Computed values

| crystal | symmetry | functional | result |
|---|---|---|---|
| Bi<sub>2</sub>F<sub>6</sub>IRb | Cmmm, No. 65 | r2SCAN+rVV10 | unit-cell volume (Z = 2) 395.6 Å³ |
| In<sub>3</sub>O<sub>20</sub>Re<sub>5</sub>Tl<sub>2</sub> | C2/c, No. 15 | DFT-r2SCAN | unit-cell volume (120 atoms) 2140 Å³ |
| BaO<sub>12</sub>SrTe<sub>4</sub> | Amm2, No. 38 | DFT-PBEsol | unit-cell volume 517.7 Å³; number of formula units Z 2 |
| S<sub>4</sub>SeTe<sub>3</sub>Zr<sub>4</sub> | Cm, No. 8 | DFT-PBEsol | unit-cell volume (24 atoms) 610.8 Å³ |
| Ta<sub>9</sub>Te<sub>4</sub> | R-3m, No. 166 | r2SCAN+rVV10 | unit-cell volume (hexagonal axes) 905.6 Å³; number of formula units Z 3 |
| Ca<sub>2</sub>Ge<sub>3</sub>Mn | Pnnm, No. 58 | DFT-PBE | unit-cell volume (Z = 4) 522.0 Å³ |
| In<sub>6</sub>SSe<sub>5</sub> | Cm, No. 8 | PBE+D3(BJ) | unit-cell volume (24 atoms) 685.0 Å³ |
| Br<sub>2</sub>LuS<sub>2</sub>Sc | Pmm2, No. 25 | r2SCAN+rVV10 | unit-cell volume (6 atoms) 158.7 Å³; volume per atom 26.45 Å³ |
| half-Heusler MgAuSn | F-43m | DFT-PBE | unit-cell volume 275.9 Å³; number of formula units Z 4; volume per atom 22.99 Å³ |
| KHg2-type Al<sub>2</sub>Sr | - | DFT-r2SCAN | unit-cell volume (12 atoms) 301.1 Å³ |
| Ge2N2O | Cmc21 | DFT-r2SCAN | unit-cell volume 276.0 Å³; number of formula units Z 4 |
| AuNiPdSn<sub>2</sub> | P3m1, No. 156 | MS1 | unit-cell volume (Z = 1) 89.89 Å³ |
| MgCe | Pm-3m | DFT-r2SCAN | unit-cell volume (Z = 1) 58.50 Å³ |
| Cl<sub>11</sub>Mo<sub>2</sub>Ni<sub>2</sub> | P-1, No. 2 | r2SCAN+U+rVV10 | unit-cell volume 727.2 Å³; number of formula units Z 2 |
| Au<sub>6</sub>NbTaZn<sub>4</sub> | P4/mmm, No. 123 | DFT-PBEsol | unit-cell volume (24 atoms) 381.8 Å³; volume per atom 15.91 Å³ |
| AsBiCuRb<sub>5</sub> | R3m, No. 160 | DFT-r2SCAN | unit-cell volume (hexagonal axes) 921.2 Å³; number of atoms in the cell 24; volume per atom 38.38 Å³ |
| δ-AuSn | - | DFT-r2SCAN | unit-cell volume 92.20 Å³; number of formula units Z 2; volume per atom 23.05 Å³ |
| antiperovskite HLi<sub>3</sub>Te | - | PET-OMat-S (machine-learned potential) | unit-cell volume 73.49 Å³; number of formula units Z 1 |
| Ti2NiSn | Ama2 | PET-OMat-S (machine-learned potential) | unit-cell volume 264.5 Å³; number of formula units Z 4 |
| MoOBr4 | I4 | rev-vdW-DF2 | unit-cell volume (12 atoms) 308.3 Å³ |
| Ag<sub>2</sub>CuFeO<sub>4</sub> | P2/m, No. 10 | r2SCAN+U | unit-cell volume (8 atoms) 96.72 Å³ |
| LiNi4Si | Cmmm | DFT-r2SCAN | unit-cell volume 123.5 Å³; number of formula units Z 2 |
| NbVB | I4/mmm | r2SCAN+D3(BJ) | unit-cell volume (Z = 4) 142.4 Å³ |
| AlMg<sub>2</sub>Zr<sub>2</sub> | I4/mmm, No. 139 | MACE-MPA-0 (machine-learned potential) | unit-cell volume 208.9 Å³; number of formula units Z 2 |